r2SCAN predicts that ScZn2In in Cmcm has a size of the Zn NMR quadrupolar coupling CQ of 9.09 MHz, a maximum zinc nuclear quadrupole resonance (NQR) frequency of 2.71 MHz, an electric field gradient Vzz at In of 11.3 ×10²¹ V/m², an indium electric field gradient (EFG) asymmetry parameter of 0.39, a size of the In NMR quadrupolar coupling CQ of 210 MHz and a maximum indium nuclear quadrupole resonance (NQR) frequency of 34.6 MHz.
r²SCAN+U predicts that Sr6CrRu2O12 in C2/m has a size of the Ru NMR quadrupolar coupling CQ of 24.6 MHz and a maximum ruthenium nuclear quadrupole resonance (NQR) frequency of 7.37 MHz.
r2SCAN gives Ti4V2C3N3 in P3m1, #156 a volume per atom of 9.7 Å^3/atom.
r2SCAN predicts that Nb3VW4 in P4/mmm has a shortest V–W distance of 2.71 angstrom and a shortest Nb–W distance of 2.78 angstrom.
r²SCAN+rVV10 with HSE06 band edges gives cubic BaO(100) deposited on cubic BaS(100) a ΔEv (BaO relative to BaS) of -0.155 eV and a ΔEc (BaO relative to BaS) of 0.00615 eV.
r²SCAN shifted to the HSE06 gap gives TaInO4 in C2/m, #12 a refractive index n at 14° from [100] (λ = 589 nm) of 1.93, a refractive index nb at 589 nm of 1.98 and a refractive index (589 nm, 31° from c) of 1.99.
PBEsol gives CdPb3SSe3 in P4mm, #99 ((001) in-plane biaxial strain of -1%) a volume per atom of 25.8 Å^3/atom.
revTPSS predicts that BiInZr4 in Cmmm, #65 has a density of electronic states g(E) within roughly 0.2 eV on either side of the Fermi level of 0.767 states/eV per atom.